Computed values

β-Nb2C (P-31m); DFT-r2SCAN; plasma frequency: 3.04 eV; √⟨v_F²⟩: 3.68 ×10⁵ m/s; resistivity–mean free path product (ρλ): 20.7 ×10⁻¹⁶ Ω m²; minimum plasma frequency: 2.91 eV; highest plasma frequency ω_p in any direction: 3.30 eV; product of resistivity and electron mean free path along the most favourable axis: 17.4 ×10⁻¹⁶ Ω m²
3R-MoTe₂ (R3m); r²SCAN+rVV10 and r²SCAN; piezoelectric stress coefficient e_33 maximized over crystal orientation: 0.62 C m⁻²; max. longitudinal piezo coefficient d: 6.5 pC/N; largest shear piezoelectric strain coefficient: 13.1 pC/N; magnitude of the hydrostatic piezoelectric coefficient d_h: 2.7 pC/N; maximum longitudinal piezoelectric voltage coefficient: 41.3 mV m/N; largest electromechanical coupling k_t²: 1.7 %
CoCu3 (Pm-3m), spins parallel; DFT-HSE06; largest on-site spin moment: 1.903 Bohr magnetons
cubic HfNi₄Pd (F4̄3m); DFT-r2SCAN; avg. spin mag. moment per Ni (own + induced): 0.30 Bohr magnetons